Calculated properties

LAK run on GaB2P3 (P3m1, no. 156) finished: formation enthalpy = -0.25 eV/atom
PBEsol run on Sc4O3 (I4/mmm) finished: formation enthalpy = -2.65 eV/atom
r²SCAN run on La3Cu4Ge2 (C2/m, no. 12) finished: formation enthalpy = -0.52 eV/atom
r²SCAN+rVV10 run on LiH6I (Immm) finished: formation enthalpy = -0.28 eV/atom
r²SCAN+U+rVV10 run on MnSn2Cl6 (P4_2/mnm, no. 136) finished: formation enthalpy = -1.24 eV/atom
GAM run on PdInCl6 (P-1, no. 2) (remark: doubtful: it includes the strain energy of another functional's geometry) finished: formation enthalpy = -0.61 eV/atom
r²SCAN run on PrIrP (I4_1md, no. 109) finished: formation enthalpy = -1.27 eV/atom
r²SCAN run on YTh4S5 (I4/m, no. 87) finished: formation enthalpy = -2.07 eV/atom
HSE06 run on PdSiS (Pca2_1, no. 29) finished: formation enthalpy = -0.59 eV/atom
OFR2 run on Cr4Ru (I4/m) (remark: doubtful: it includes the strain energy of another functional's geometry) finished: formation enthalpy = 0.10 eV/atom
r²SCAN run on Zr3Pd2Zn (P4/mmm, no. 123) finished: formation enthalpy = -0.49 eV/atom
HSE06 run on Hg2PbSiP4 (I-4, no. 82) finished: formation enthalpy = 0.04 eV/atom
optB86b-vdW run on MgZnPt2O6 (R3, no. 146) finished: formation enthalpy = -1.30 eV/atom
PBEsol run on Co6Ag2FeNi (Amm2) finished: formation enthalpy = 0.17 eV/atom
PBEsol run on MgSnZn4O6 (P3, no. 143) finished: formation enthalpy = -1.61 eV/atom
r²SCAN run on CaYCo (Cmcm) finished: formation enthalpy = -0.04 eV/atom
r²SCAN+U run on MgTi4V7O16 (R-3m) finished: formation enthalpy = -2.75 eV/atom
MACE-MPA-0 (machine-learned potential) run on Hf4WCN4 (I4mm, no. 107) finished: formation enthalpy = -1.36 eV/atom
r²SCAN run on Mo2CoPt (Pmm2, no. 25) finished: formation enthalpy = -0.09 eV/atom
r²SCAN run on LiBC2O4F2 (Cmcm, no. 63) finished: formation enthalpy = -2.02 eV/atom
r²SCAN run on La3AlVS7 (P6_3, no. 173) finished: formation enthalpy = -2.12 eV/atom
r²SCAN run on Ti3Si (P4_2/n, no. 86) finished: formation enthalpy = -0.53 eV/atom
LDA run on Sb2PBi (I-42d) (remark: doubtful: it includes the strain energy of another functional's geometry) finished: formation enthalpy = 0.21 eV/atom
r²SCAN run on Mo2FeCo3 (P63/mmc) finished: formation enthalpy = 0.07 eV/atom